According to DFT-r2SCAN, NbC (niobium monocarbide) (#221) has a DOS within ~0.2 eV of E_F of 1.010 states/eV per atom.
According to DFT-PBEsol, LaAl4 (#139) (at the lattice parameters of SrAl4) has a DOS within ~0.2 eV of E_F of 0.522 states/eV per atom, a direction-averaged ω_p of 4.988 eV, a basal-plane Drude plasma energy ħω_p of 4.821 eV, a (ρλ)_avg over directions of 13.12 10⁻¹⁶ Ω m² and a basal-plane ρλ of 14.91 10⁻¹⁶ Ω m².
According to DFT-r2SCAN, Nb2CSn MAX phase has a DOS within ~0.2 eV of E_F of 0.402 states/eV per atom.
At the DFT-r2SCAN level, TiMoSi (#156) shows a DOS within ~0.2 eV of E_F of 0.539 states/eV per atom, a mean magnitude of the group velocity on the Fermi surface of 3.444 10⁵ m/s, an elastic modulus C11 of 179.2 GPa, an elastic modulus C12 of 118.5 GPa, an elastic modulus C13 of 147.8 GPa and an elastic modulus C33 of 223.3 GPa.
According to DFT-PBEsol, tetra-auricupride (AuCu) has a DOS within ~0.2 eV of E_F of 0.310 states/eV per atom, a mean magnitude of the group velocity on the Fermi surface of 10.88 10⁵ m/s, a Hill-averaged shear modulus G_H of 36.46 GPa, a Young's modulus (Voigt–Reuss–Hill average) of 102.3 GPa, an elastic modulus C11 of 206.1 GPa and an elastic modulus C12 of 154.8 GPa. As measured, AuCu (fcc, Fm-3m) has a Young's modulus of 102.97 GPa (polycrystal).
At the DFT-PBE level, MgCuO2 (#115) (remark: doubtful: a missing or small moment may come from starting with too little spin, or none) shows a DOS within ~0.2 eV of E_F of 0.977 states/eV per atom, a mean magnitude of the group velocity on the Fermi surface of 1.320 10⁵ m/s and a maximum site-projected spin moment of 0.000 μB.
At the r2SCAN+rVV10 level, In (I4/mmm) (at 4 GPa) shows a DOS within ~0.2 eV of E_F of 0.408 states/eV per atom and a mean magnitude of the group velocity on the Fermi surface of 17.01 10⁵ m/s.
According to DFT-PBEsol, hcp Hf (P63/mmc) (+6.75% shear strain between [1-100] and [11-20]) has a DOS within ~0.2 eV of E_F of 0.899 states/eV per atom, a direction-averaged ω_p of 4.264 eV, a (ρλ)_avg over directions of 12.43 10⁻¹⁶ Ω m², a strain energy of 17.26 meV/atom and a shearing stress of 3.737 GPa.
According to DFT (LDA), BaAu5 (#191) has a DOS within ~0.2 eV of E_F of 0.401 states/eV per atom.
According to DFT-PBEsol, Li3Ga2 (#166) has a DOS within ~0.2 eV of E_F of 0.185 states/eV per atom, a direction-averaged ω_p of 5.658 eV, a basal-plane Drude plasma energy ħω_p of 5.867 eV, a Drude plasma energy ħω_p along the c axis of 5.215 eV, a (ρλ)_avg over directions of 15.26 10⁻¹⁶ Ω m² and a basal-plane ρλ of 14.18 10⁻¹⁶ Ω m².
At the DFT-r2SCAN level, LaAgAl2 (#129) shows a DOS within ~0.2 eV of E_F of 0.411 states/eV per atom.
At the vdW-DF level, TaRuN (P4/nmm) shows a DOS within ~0.2 eV of E_F of 0.666 states/eV per atom.
According to DFT-r2SCAN, NiAg (#141) has a DOS within ~0.2 eV of E_F of 1.006 states/eV per atom, a mean magnitude of the group velocity on the Fermi surface of 2.654 10⁵ m/s, a spin polarization near the Fermi level of -70.02 % and a maximum site-projected spin moment of 0.602 μB.
At the DFT-PBE level, the (010) surface plane of PdNiSi2 (#31) (film 5.4 angstroms in thickness) shows a DOS within ~0.2 eV of E_F of 0.650 states/eV per atom.
At the DFT-r2SCAN level, TaWSi4 (#123) shows a DOS within ~0.2 eV of E_F of 0.195 states/eV per atom, a direction-averaged ω_p of 3.938 eV, a basal-plane Drude plasma energy ħω_p of 4.539 eV, a (ρλ)_avg over directions of 22.93 10⁻¹⁶ Ω m², a basal-plane ρλ of 17.42 10⁻¹⁶ Ω m² and a c-axis resistivity–mean free path product of 62.32 10⁻¹⁶ Ω m².
At the DFT-r2SCAN level, ZrTiW2N4 (#119) shows a DOS within ~0.2 eV of E_F of 0.522 states/eV per atom.
According to revTPSS, rhombohedral trinickel diselenide (#155) has a DOS within ~0.2 eV of E_F of 0.409 states/eV per atom.
According to PW91, WMoGeSi3 (#38) (remark: doubtful) has a DOS within ~0.2 eV of E_F of 0.110 states/eV per atom.
At the DFT-r2SCAN level, LuH2 (lutetium dihydride) (#225) (at the lattice parameters of LaH2) shows a DOS within ~0.2 eV of E_F of 0.243 states/eV per atom, a mean magnitude of the group velocity on the Fermi surface of 6.504 10⁵ m/s, a Hill-averaged shear modulus G_H of 24.11 GPa, a Young's modulus (Voigt–Reuss–Hill average) of 44.83 GPa, an elastic modulus C11 of 54.07 GPa and an elastic modulus C12 of -7.39 GPa.
According to DFT-PBE, α-tin (#227) (+3% (001) biaxial strain) has a DOS within ~0.2 eV of E_F of 0.115 states/eV per atom, a strain energy of 10.24 meV/atom and a mean in-plane stress σ_∥ (positive = tensile) of 1.463 GPa.
According to DFT (LDA), epsilon-titanium hydride has a DOS within ~0.2 eV of E_F of 0.361 states/eV per atom and a mean magnitude of the group velocity on the Fermi surface of 2.549 10⁵ m/s.
At the DFT-PBEsol level, CsCl-type RhIn (#221) shows a DOS within ~0.2 eV of E_F of 0.565 states/eV per atom and a mean magnitude of the group velocity on the Fermi surface of 4.052 10⁵ m/s.
At the DFT-r2SCAN level, Pt2CuAl (#156) (at the lattice parameters of Ag2CuAl) shows a DOS within ~0.2 eV of E_F of 0.375 states/eV per atom, a mean magnitude of the group velocity on the Fermi surface of 6.189 10⁵ m/s, a direction-averaged ω_p of 5.436 eV, a basal-plane Drude plasma energy ħω_p of 6.274 eV, a Drude plasma energy ħω_p along the c axis of 3.149 eV and a (ρλ)_avg over directions of 13.54 10⁻¹⁶ Ω m².
According to DFT (LDA), AlB2-type yttrium diboride (#191) has a DOS within ~0.2 eV of E_F of 0.338 states/eV per atom and a mean magnitude of the group velocity on the Fermi surface of 5.872 10⁵ m/s.